Calculated properties

CuAuGa2Se4 (I-42m) by DFT (r2SCAN) -> mean Bader basin volume (Cu) 15.2 Å³, mean Bader basin volume (Au) 26.4 Å³, mean Bader basin volume (Ga) 15.2 Å³, mean Bader basin volume (Se) 28.3 Å³
C₁₈H₃₀N₁₂NiO₈S₆ (P1̄, no. 2) by r2SCAN+rVV10 -> mean Bader basin volume (Ni) 13.5 Å³, mean Bader basin volume (C) 9.8 Å³, mean Bader basin volume (O) 16.9 Å³, mean Bader basin volume (N) 13.9 Å³, mean Bader basin volume (H) 3.8 Å³, mean Bader basin volume (S) 21.6 Å³
YNi₅Al₇ (Imm2, no. 44) by DFT (r2SCAN) -> mean Bader basin volume (Y) 14.5 Å³, mean Bader basin volume (Ni) 19.0 Å³, mean Bader basin volume (Al) 10.0 Å³
Ba₄ZnGa₃ (Pmm2, no. 25) by DFT (r2SCAN) -> mean Bader basin volume (Ba) 34.3 Å³, mean Bader basin volume (Zn) 31.8 Å³, mean Bader basin volume (Ga) 35.9 Å³
Cs₃NaCr₂Br₉ (P3̄m1, no. 164) by r2SCAN+U+rVV10 -> mean Bader basin volume (Cs) 36.7 Å³, mean Bader basin volume (Na) 8.9 Å³, mean Bader basin volume (Cr) 11.2 Å³, mean Bader basin volume (Br) 35.6 Å³
Pb2Bi2Se2S3 (P-3m1) by r2SCAN+rVV10 -> mean Bader basin volume (Pb) 24.1 Å³, mean Bader basin volume (Bi) 23.8 Å³, mean Bader basin volume (Se) 33.6 Å³, mean Bader basin volume (S) 27.4 Å³
Zn₅Ga₆Al (C2/m, no. 12) by DFT (r2SCAN) -> mean Bader basin volume (Zn) 15.3 Å³, mean Bader basin volume (Ga) 17.9 Å³, mean Bader basin volume (Al) 12.4 Å³
HfTiMoAu (P4mm, no. 99) by DFT (r2SCAN) -> mean Bader basin volume (Hf) 14.3 Å³, mean Bader basin volume (Ti) 10.8 Å³, mean Bader basin volume (Mo) 20.9 Å³, mean Bader basin volume (Au) 24.0 Å³
MnN (P6₃/mmc, no. 194) by DFT (r2SCAN) -> mean Bader basin volume (Mn) 7.8 Å³, mean Bader basin volume (N) 10.6 Å³
Ba2CuAu6Bi (C2/m) by DFT (r2SCAN) -> mean Bader basin volume (Ba) 27.7 Å³, mean Bader basin volume (Cu) 14.9 Å³, mean Bader basin volume (Au) 26.3 Å³, mean Bader basin volume (Bi) 31.1 Å³
Sr3Ru4Ge4 (I-43m) by DFT (r2SCAN) -> mean Bader basin volume (Sr) 18.9 Å³, mean Bader basin volume (Ru) 20.5 Å³, mean Bader basin volume (Ge) 22.5 Å³
K3Tl(SeO4)2 (P-3m1) by DFT (r2SCAN) -> mean Bader basin volume (K) 21.1 Å³, mean Bader basin volume (Tl) 28.1 Å³, mean Bader basin volume (Se) 8.5 Å³, mean Bader basin volume (O) 18.4 Å³
Al₂O₃ (R3m, no. 160) by DFT (r2SCAN) -> mean Bader basin volume (Al) 3.3 Å³, mean Bader basin volume (O) 12.8 Å³
C₂H₈Br₂CdN₄S₂ (Pnma, no. 62) by r2SCAN+rVV10 -> mean Bader basin volume (Cd) 18.9 Å³, mean Bader basin volume (C) 6.4 Å³, mean Bader basin volume (N) 15.8 Å³, mean Bader basin volume (H) 3.4 Å³, mean Bader basin volume (S) 27.5 Å³, mean Bader basin volume (Br) 37.0 Å³
MgRhSi (P4/nmm) by DFT (r2SCAN) -> mean Bader basin volume (Mg) 6.4 Å³, mean Bader basin volume (Rh) 19.9 Å³, mean Bader basin volume (Si) 22.5 Å³
Zr₂Ta₃W (R3̄m, no. 166) by DFT (r2SCAN) -> mean Bader basin volume (Zr) 16.0 Å³, mean Bader basin volume (Ta) 20.8 Å³, mean Bader basin volume (W) 24.2 Å³